Calculated properties

crystal, symmetry, system, method, remark, result
CsPbPSe₄, Pnma, -, r2SCAN+rVV10 shifted to the HSE06 gap, -, n_∞ 2.50; high-frequency relative permittivity 6.27; real refractive index (589 nm) 2.72; Δn(λ → ∞) 0.104; optical anisotropy Δn (589 nm) 0.177; threshold energy for direct absorption of 1 per micrometer 2.62 eV
HfZr₂N, Cmc2₁, -, G0W0 from r2SCAN, -, "G0W0 electron lifetime at 2 eV 5.1 fs; electron λ_inel (2 eV, G₀W₀) 1.6 nm; electron λ_inel (5 eV, G₀W₀) 0.4 nm; G0W0 quasiparticle lifetime of holes 2 eV below the Fermi level 2.3 fs; inelastic mean free path (IMFP) of 2 eV holes from G₀W₀ 0.52 nm"
MoSi, P4/nmm, -, r2SCAN, -, average interband ε₂ between 800 and 2500 nm 27
ordered Ga₀.₄Al₀.₆P, R3m, P = 4 GPa, PBEsol, -, min. optical phonon freq. at Γ (imag. as negative) 61.79 1/cm; direction-averaged optical dielectric constant 9.061; long-wavelength refractive index n_∞ averaged over polarisation directions 3.010; signed birefringence (n_ε − n_ω) -0.017
YMoN₃, C2/c, 300 K, r2SCAN, -, "median v_g (heat carriers, highest-κ direction) 2.4 km s⁻¹; median heat-carrier lifetime in the most thermally conductive direction 8.4 ps"
CsIn₂MoF₈, P1̄, -, r2SCAN+U, -, energy above the hull (EAH) 64 meV/atom; D_calc 4.21 g/cc
Mn2FeCo2IrAl2, P-4m2, -, r2SCAN, -, Mn-projected spin moment magnitude from a calculation with spin-orbit coupling 3.18 μB; Fe-projected spin moment magnitude from a calculation with spin-orbit coupling 1.87 μB; Co-projected spin moment magnitude from a calculation with spin-orbit coupling 1.36 μB; Ir-projected spin moment magnitude from a calculation with spin-orbit coupling 0.20 μB; total spin moment (SOC included) 7.03 μB per formula unit
In2Se3-oct on PtSe2, -, -, r2SCAN+rVV10 with HSE06 band edges, this method failed a lab check: barrier for holes, barrier height for holes going from the bottom layer to the top layer 0.941 eV